compound & space group & theory & result \\
\hline
MgAsS3 & C2/m & r²SCAN+rVV10 & rms displacement of S along the a axis at 298 K 0.100 Å; root mean square displacement (RMSD) of S along the crystallographic b axis at 298 K 0.102 Å; root-mean-square displacement of sulfur along the c axis at 298 K 0.122 Å \\
Li1 Se2 Tb1 & R-3m, no. 166 & DFT (r2SCAN) & root-mean-square displacement of lithium along the c axis at 298 K 0.189 Å; u$_{rms}$,⊥c(Li, 298 K) 0.212 Å; root-mean-square displacement of terbium along the c axis at 298 K 0.110 Å; u$_{rms}$,⊥c(Tb, 298 K) 0.086 Å; root-mean-square displacement of selenium along the c axis at 298 K 0.097 Å; u$_{rms}$,⊥c(Se, 298 K) 0.094 Å \\
RbLi2Ga2(BO3)3 & P2/c & DFT (r2SCAN) & rms displacement of Ga along the a axis at 298 K 0.101 Å; root mean square displacement (RMSD) of Ga along the crystallographic b axis at 298 K 0.073 Å; root-mean-square displacement of gallium along the c axis at 298 K 0.093 Å; rms displacement of B along the a axis at 298 K 0.101 Å; root mean square displacement (RMSD) of B along the crystallographic b axis at 298 K 0.079 Å; root-mean-square displacement of boron along the c axis at 298 K 0.090 Å \\
bismuth selenide & P2$_1$/m, no. 11 & r²SCAN+rVV10 & rms displacement of Bi along the a axis at 298 K 0.148 Å; root mean square displacement (RMSD) of Bi along the crystallographic b axis at 298 K 0.118 Å; root-mean-square displacement of bismuth along the c axis at 298 K 0.145 Å; rms displacement of Se along the a axis at 298 K 0.132 Å; root mean square displacement (RMSD) of Se along the crystallographic b axis at 298 K 0.111 Å; root-mean-square displacement of selenium along the c axis at 298 K 0.134 Å \\
Gd(SO4)Cl & P21/c & DFT (r2SCAN) & rms displacement of Gd along the a axis at 298 K 0.085 Å; root mean square displacement (RMSD) of Gd along the crystallographic b axis at 298 K 0.081 Å; root-mean-square displacement of gadolinium along the c axis at 298 K 0.079 Å; rms displacement of S along the a axis at 298 K 0.076 Å; root mean square displacement (RMSD) of S along the crystallographic b axis at 298 K 0.073 Å; root-mean-square displacement of sulfur along the c axis at 298 K 0.077 Å \\
post-perovskite calcium ruthenium trioxide & - & DFT (r2SCAN) & rms displacement of O along the a axis at 298 K 0.069 Å; root mean square displacement (RMSD) of O along the crystallographic b axis at 298 K 0.073 Å; root-mean-square displacement of oxygen along the c axis at 298 K 0.069 Å \\
Be1 N4 Si2 Zn1 & I-4, no. 82 & DFT (r2SCAN) & root-mean-square displacement of nitrogen along the c axis at 298 K 0.057 Å; u$_{rms}$,⊥c(N, 298 K) 0.056 Å \\
tavorite-type lithium cobalt fluorosulfate & - & r²SCAN+U & rms displacement of F along the a axis at 298 K 0.107 Å; root mean square displacement (RMSD) of F along the crystallographic b axis at 298 K 0.104 Å; root-mean-square displacement of fluorine along the c axis at 298 K 0.084 Å \\
SrAg6O4 & Pnna & DFT (r2SCAN) & rms displacement of Ag along the a axis at 298 K 0.142 Å; root mean square displacement (RMSD) of Ag along the crystallographic b axis at 298 K 0.138 Å; root-mean-square displacement of silver along the c axis at 298 K 0.135 Å; rms displacement of Sr along the a axis at 298 K 0.104 Å; root mean square displacement (RMSD) of Sr along the crystallographic b axis at 298 K 0.101 Å; root-mean-square displacement of strontium along the c axis at 298 K 0.112 Å \\
α-ferrous sulfate & - & r²SCAN+U & rms displacement of O along the a axis at 298 K 0.095 Å; root mean square displacement (RMSD) of O along the crystallographic b axis at 298 K 0.097 Å; root-mean-square displacement of oxygen along the c axis at 298 K 0.097 Å \\
Ba1 Mg2 Se3 & Immm, no. 71 & r²SCAN+rVV10 & rms displacement of Se along the a axis at 298 K 0.115 Å; root mean square displacement (RMSD) of Se along the crystallographic b axis at 298 K 0.096 Å; root-mean-square displacement of selenium along the c axis at 298 K 0.097 Å \\
B5 Ca3 La3 O15 & P6$_3$mc, no. 186 & DFT (r2SCAN) & root-mean-square displacement of calcium along the c axis at 298 K 0.077 Å; u$_{rms}$,⊥c(Ca, 298 K) 0.072 Å; root-mean-square displacement of lanthanum along the c axis at 298 K 0.068 Å; u$_{rms}$,⊥c(La, 298 K) 0.072 Å; root-mean-square displacement of boron along the c axis at 298 K 0.076 Å; u$_{rms}$,⊥c(B, 298 K) 0.073 Å \\
Ba3 Cu2 O5 & Immm, no. 71 & DFT (r2SCAN) & rms displacement of Ba along the a axis at 298 K 0.080 Å; root mean square displacement (RMSD) of Ba along the crystallographic b axis at 298 K 0.082 Å; root-mean-square displacement of barium along the c axis at 298 K 0.079 Å; rms displacement of Cu along the a axis at 298 K 0.084 Å; root mean square displacement (RMSD) of Cu along the crystallographic b axis at 298 K 0.073 Å; root-mean-square displacement of copper along the c axis at 298 K 0.070 Å \\
Ag1 Cs1 F3 & I4/mcm, no. 140 & DFT (r2SCAN) & root-mean-square displacement of cesium along the c axis at 298 K 0.122 Å; u$_{rms}$,⊥c(Cs, 298 K) 0.128 Å; root-mean-square displacement of silver along the c axis at 298 K 0.085 Å; u$_{rms}$,⊥c(Ag, 298 K) 0.100 Å; root-mean-square displacement of fluorine along the c axis at 298 K 0.132 Å; u$_{rms}$,⊥c(F, 298 K) 0.139 Å \\
Hf1 Ni1 O6 Pt1 & P4$_2$nm, no. 102 & r²SCAN+U & root-mean-square displacement of oxygen along the c axis at 298 K 0.071 Å; u$_{rms}$,⊥c(O, 298 K) 0.084 Å \\
K2 O6 Se2 Zn1 & R-3m, no. 166 & DFT (r2SCAN) & root-mean-square displacement of potassium along the c axis at 298 K 0.113 Å; u$_{rms}$,⊥c(K, 298 K) 0.147 Å; root-mean-square displacement of zinc along the c axis at 298 K 0.107 Å; u$_{rms}$,⊥c(Zn, 298 K) 0.092 Å; root-mean-square displacement of selenium along the c axis at 298 K 0.094 Å; u$_{rms}$,⊥c(Se, 298 K) 0.087 Å \\
Gd1 Re4 Si2 & Pnnm, no. 58 & DFT (r2SCAN) & rms displacement of Gd along the a axis at 298 K 0.064 Å; root mean square displacement (RMSD) of Gd along the crystallographic b axis at 298 K 0.059 Å; root-mean-square displacement of gadolinium along the c axis at 298 K 0.075 Å; rms displacement of Re along the a axis at 298 K 0.056 Å; root mean square displacement (RMSD) of Re along the crystallographic b axis at 298 K 0.051 Å; root-mean-square displacement of rhenium along the c axis at 298 K 0.047 Å \\
Nb2 Ni1 Ru1 Sn2 & I-42d, no. 122 & DFT (r2SCAN) & root-mean-square displacement of niobium along the c axis at 298 K 0.062 Å; u$_{rms}$,⊥c(Nb, 298 K) 0.062 Å; root-mean-square displacement of nickel along the c axis at 298 K 0.067 Å; u$_{rms}$,⊥c(Ni, 298 K) 0.067 Å; root-mean-square displacement of ruthenium along the c axis at 298 K 0.059 Å; u$_{rms}$,⊥c(Ru, 298 K) 0.059 Å \\
In2TeS4 & I4/m & r²SCAN+rVV10 & root-mean-square displacement of indium along the c axis at 298 K 0.090 Å; u$_{rms}$,⊥c(In, 298 K) 0.145 Å; root-mean-square displacement of tellurium along the c axis at 298 K 0.102 Å; u$_{rms}$,⊥c(Te, 298 K) 0.125 Å; root-mean-square displacement of sulfur along the c axis at 298 K 0.118 Å; u$_{rms}$,⊥c(S, 298 K) 0.121 Å \\
α′-aluminum hydride & - & DFT (r2SCAN) & rms displacement of Al along the a axis at 298 K 0.084 Å; root mean square displacement (RMSD) of Al along the crystallographic b axis at 298 K 0.085 Å; root-mean-square displacement of aluminum along the c axis at 298 K 0.082 Å; rms displacement of H along the a axis at 298 K 0.154 Å; root mean square displacement (RMSD) of H along the crystallographic b axis at 298 K 0.154 Å; root-mean-square displacement of hydrogen along the c axis at 298 K 0.154 Å \\
scheelite YLF & - & DFT (r2SCAN) & root-mean-square displacement of lithium along the c axis at 298 K 0.127 Å; u$_{rms}$,⊥c(Li, 298 K) 0.105 Å; root-mean-square displacement of yttrium along the c axis at 298 K 0.069 Å; u$_{rms}$,⊥c(Y, 298 K) 0.080 Å; root-mean-square displacement of fluorine along the c axis at 298 K 0.102 Å; u$_{rms}$,⊥c(F, 298 K) 0.107 Å \\
Ba2 Cl1 P1 & R-3m, no. 166 & r²SCAN+rVV10 & root-mean-square displacement of barium along the c axis at 298 K 0.114 Å; u$_{rms}$,⊥c(Ba, 298 K) 0.110 Å; root-mean-square displacement of phosphorus along the c axis at 298 K 0.128 Å; u$_{rms}$,⊥c(P, 298 K) 0.105 Å; root-mean-square displacement of chlorine along the c axis at 298 K 0.132 Å; u$_{rms}$,⊥c(Cl, 298 K) 0.149 Å \\
Cd$_2$ZrF$_8$·6H$_2$O & C2/c, no. 15 & r²SCAN+rVV10 & rms displacement of Cd along the a axis at 298 K 0.104 Å; root mean square displacement (RMSD) of Cd along the crystallographic b axis at 298 K 0.111 Å; root-mean-square displacement of cadmium along the c axis at 298 K 0.119 Å; rms displacement of Zr along the a axis at 298 K 0.084 Å; root mean square displacement (RMSD) of Zr along the crystallographic b axis at 298 K 0.089 Å; root-mean-square displacement of zirconium along the c axis at 298 K 0.099 Å \\
Gd5Ru2O12 & C2/m & DFT (r2SCAN) & rms displacement of Gd along the a axis at 298 K 0.063 Å; root mean square displacement (RMSD) of Gd along the crystallographic b axis at 298 K 0.067 Å; root-mean-square displacement of gadolinium along the c axis at 298 K 0.064 Å; rms displacement of Ru along the a axis at 298 K 0.055 Å; root mean square displacement (RMSD) of Ru along the crystallographic b axis at 298 K 0.057 Å; root-mean-square displacement of ruthenium along the c axis at 298 K 0.059 Å \\